Compound & Space group & Theory & Result \\
\hline
Ba$_7$Nb(BO$_3$)$_6$ & R$\bar{3}$, no. 148 & r2SCAN & 1D u$_{rms}$(Ba) at 0 K 0.039 Å; 1D u$_{rms}$(Nb) at 0 K 0.034 Å; 1D u$_{rms}$(B) at 0 K 0.055 Å; 1D u$_{rms}$(O) at 0 K 0.064 Å \\
BiNiSe & P213 & r2SCAN & 1D u$_{rms}$(Bi) at 0 K 0.032 Å; 1D u$_{rms}$(Ni) at 0 K 0.044 Å; 1D u$_{rms}$(Se) at 0 K 0.040 Å \\
ZrFe$_6$Ge$_6$ & P6/mmm, no. 191 & r2SCAN & 1D u$_{rms}$(Zr) at 0 K 0.035 Å; 1D u$_{rms}$(Fe) at 0 K 0.039 Å; 1D u$_{rms}$(Ge) at 0 K 0.039 Å \\
Ba$_2$Y$_2$CuPtO$_8$ & Pnma, no. 62 & r2SCAN & 1D u$_{rms}$(Ba) at 0 K 0.037 Å; 1D u$_{rms}$(Y) at 0 K 0.034 Å; 1D u$_{rms}$(Cu) at 0 K 0.039 Å; 1D u$_{rms}$(Pt) at 0 K 0.025 Å; 1D u$_{rms}$(O) at 0 K 0.058 Å \\
CaScS$_2$F & P4/nmm, no. 129 & r2SCAN & 1D u$_{rms}$(Ca) at 0 K 0.049 Å; 1D u$_{rms}$(Sc) at 0 K 0.048 Å; 1D u$_{rms}$(S) at 0 K 0.053 Å; 1D u$_{rms}$(F) at 0 K 0.059 Å \\
spinel Y$_2$MgS$_4$ & Fd$\bar{3}$m, no. 227 & r2SCAN & 1D u$_{rms}$(Y) at 0 K 0.041 Å; 1D u$_{rms}$(Mg) at 0 K 0.059 Å; 1D u$_{rms}$(S) at 0 K 0.052 Å \\
Zr2FePtSb2 & I-42d & r2SCAN & 1D u$_{rms}$(Zr) at 0 K 0.034 Å; 1D u$_{rms}$(Fe) at 0 K 0.039 Å; 1D u$_{rms}$(Pt) at 0 K 0.029 Å; 1D u$_{rms}$(Sb) at 0 K 0.032 Å \\
TlErSe$_2$ & R$\bar{3}$m, no. 166 & r²SCAN+rVV10 & 1D u$_{rms}$(Tl) at 0 K 0.045 Å; 1D u$_{rms}$(Er) at 0 K 0.035 Å; 1D u$_{rms}$(Se) at 0 K 0.043 Å \\
cubic Na$_3$Bi & - & r²SCAN+rVV10 & 1D u$_{rms}$(Na) at 0 K 0.085 Å; 1D u$_{rms}$(Bi) at 0 K 0.042 Å \\
InHf$_2$(PO$_4$)$_3$ & R$\bar{3}$c, no. 167 & r2SCAN & 1D u$_{rms}$(In) at 0 K 0.063 Å; 1D u$_{rms}$(Hf) at 0 K 0.028 Å; 1D u$_{rms}$(P) at 0 K 0.039 Å; 1D u$_{rms}$(O) at 0 K 0.064 Å \\
ZrTi$_2$O$_6$ & Cm, no. 8 & r2SCAN & 1D u$_{rms}$(Zr) at 0 K 0.038 Å; 1D u$_{rms}$(Ti) at 0 K 0.038 Å; 1D u$_{rms}$(O) at 0 K 0.057 Å \\
BiP$_3$O$_9$ & P2$_1$/c, no. 14 & r2SCAN & 1D u$_{rms}$(Bi) at 0 K 0.032 Å; 1D u$_{rms}$(P) at 0 K 0.042 Å; 1D u$_{rms}$(O) at 0 K 0.063 Å \\
half-Heusler VRuSb & - & r2SCAN & 1D u$_{rms}$(V) at 0 K 0.041 Å; 1D u$_{rms}$(Ru) at 0 K 0.033 Å; 1D u$_{rms}$(Sb) at 0 K 0.033 Å \\
Al2SiTe & I-42d & r²SCAN+rVV10 & 1D u$_{rms}$(Al) at 0 K 0.056 Å; 1D u$_{rms}$(Si) at 0 K 0.053 Å; 1D u$_{rms}$(Te) at 0 K 0.039 Å \\
TaS$_2$ & R$\bar{3}$m, no. 166 & r²SCAN+rVV10 & 1D u$_{rms}$(Ta) at 0 K 0.032 Å; 1D u$_{rms}$(S) at 0 K 0.045 Å \\
LaY$_3$V$_4$O$_{16}$ & C222, no. 21 & r2SCAN & 1D u$_{rms}$(La) at 0 K 0.032 Å; 1D u$_{rms}$(Y) at 0 K 0.036 Å; 1D u$_{rms}$(V) at 0 K 0.037 Å; 1D u$_{rms}$(O) at 0 K 0.061 Å \\